First-principles data

When V2In (I4/mmm, No. 139) is calculated with AM05, the volume of the unit cell is 93.15 Å³ and the number of atoms in the cell is 6.
When KMnFeSe3 (C222_1, No. 20) is calculated with r2SCAN, the unit cell volume is 650.6 Å³ and the number of atoms in the cell is 24.
When Li2Cr2O7 (P-1, No. 2) is calculated with r2SCAN+rVV10, the cell volume V (Z = 1) is 135.4 Å³.
We ran TM on Nb10Si7 (P-31m, No. 162) and found that its unit cell volume (17 atoms) is 268.3 Å³.
We ran r2SCAN on HfRuGe (P-62m, No. 189) and found that its cell volume is 145.7 Å³ and its number of formula units Z is 3.
When CaTiCo10 (P6/mmm, No. 191) is calculated with PET-OMat-S (machine-learned potential), the unit cell volume is 157.4 Å³ and the number of atoms in the cell is 12.
We ran MACE-MPA-0 (machine-learned potential) on Sr2PdPtAs2 (Pc, No. 7) and found that its unit cell volume (Z = 2) is 287.0 Å³.
When NbMoN (P4/nmm, No. 129) is calculated with vdW-DF3-opt2, the conventional cell volume is 74.12 Å³ and the number of atoms in the cell is 6.
When Cd6SSe5 (R3) is calculated with PBEsol, the cell volume V (hexagonal axes) is 990.8 Å³ and the number of formula units Z is 3.
When Pb2NbTiO6 (P4mm) is calculated with PBEsol, the conventional cell volume (10 atoms) is 126.4 Å³ and the volume per atom is 12.64 Å³.
We ran HSE06 on NdSbO4 (P21/c) and found that its cell volume is 318.2 Å³ and its number of atoms in the cell is 24.
We ran MACE-MPA-0 (machine-learned potential) on In3GaNAs3 (R3m, No. 160) and found that its volume of the unit cell (hexagonal axes) is 600.6 Å³ and its number of formula units Z is 3.
We ran TM on Ca3SiO5 (P-43m, No. 215) and found that its volume of the unit cell (9 atoms) is 123.4 Å³ and its volume per atom is 13.71 Å³.
We ran HSE06 on Al4Si4C7 (P-3m1, No. 164) and found that its unit cell volume (15 atoms) is 162.2 Å³.
We ran PBE+D3(BJ) on Sr4As2O (I4/mmm) and found that its cell volume is 376.8 Å³ and its number of formula units Z is 2.
We ran r2SCAN+rVV10 on Sr8Bi5Cl (I-4, No. 82) and found that its unit cell volume (Z = 2) is 1016 Å³.